DFT results

## La<sub>3</sub>AgGeTe<sub>7</sub> (P6<sub>3</sub>, no. 173)
r2SCAN+rVV10 results
elastic constant (C11): 78.5 GPa
elastic constant (C12): 28.1 GPa
elastic constant (C13): 30.8 GPa
elastic constant (C33): 78.5 GPa
elastic constant (C44): 23.1 GPa

## SrPd (Cmcm, no. 63)
r2SCAN results
elastic constant (C11): 63.6 GPa
elastic constant (C12): 28.2 GPa
elastic constant (C13): 30.7 GPa
elastic constant (C22): 63.6 GPa
elastic constant (C23): 36.9 GPa
elastic constant (C33): 66.6 GPa

## GaSnTe (R-3m, no. 166)
r2SCAN+rVV10 results
elastic constant (C11): 64.2 GPa
elastic constant (C12): 22.6 GPa
elastic constant (C13): 13.4 GPa
elastic constant (C33): 38.4 GPa
elastic constant (C44): 11.6 GPa
elastic constant (C14): -1.5 GPa

## TlCuPSe<sub>3</sub> (P2<sub>1</sub>/c, no. 14)
r2SCAN results
elastic constant (C11): 29.0 GPa
elastic constant (C12): 26.6 GPa
elastic constant (C13): 15.0 GPa
elastic constant (C22): 31.4 GPa
elastic constant (C23): 20.9 GPa
elastic constant (C33): 37.1 GPa

## NaSn(C<sub>2</sub>O<sub>4</sub>)F·H<sub>2</sub>O (P-1, no. 2)
r2SCAN+rVV10 results
elastic constant (C11): 82.9 GPa
elastic constant (C12): 6.6 GPa
elastic constant (C13): 22.6 GPa
elastic constant (C22): 24.8 GPa
elastic constant (C23): 18.9 GPa
elastic constant (C33): 54.3 GPa

## SrIrGe (P4/nmm, no. 129)
r2SCAN+rVV10 results
elastic constant (C11): 157 GPa
elastic constant (C12): 46.7 GPa
elastic constant (C13): 21.3 GPa
elastic constant (C33): 18.7 GPa
elastic constant (C44): 28.9 GPa
elastic constant (C66): 78.1 GPa

## lomonosovite (Na<sub>5</sub>Ti<sub>2</sub>Si<sub>2</sub>O<sub>9</sub>(PO<sub>4</sub>))
r2SCAN results
elastic constant (C24): 13.2 GPa
elastic constant (C25): -2.8 GPa
elastic constant (C26): -7.3 GPa
elastic constant (C34): 6.0 GPa
elastic constant (C35): -3.3 GPa
elastic constant (C36): 0.8 GPa

## Sc<sub>5</sub>CCl<sub>8</sub> (C2/m, no. 12)
r2SCAN results
elastic constant (C46): 1.4 GPa